DFT results

formula, space group, functional, result
HfSn4S8Se2, C2/m, PET-OMat-S+D3(BJ) (machine-learned potential), conventional cell volume (30 atoms) 695.9 Å³
cadmium lithium germanide Cd2LiGe, "F-43m, No. 216", PET-MAD-S 1.6 (machine-learned potential), conventional cell volume (Z = 4) 312.0 Å³
copper mercury titanium sulfide Cu2HgTiS4, "I-42m, No. 121", SevenNet-l3i5 (machine-learned potential), conventional cell volume (16 atoms) 330.0 Å³
NbBi2O6, Pbca, SevenNet-l3i5 (machine-learned potential), conventional cell volume (Z = 4) 519.1 Å³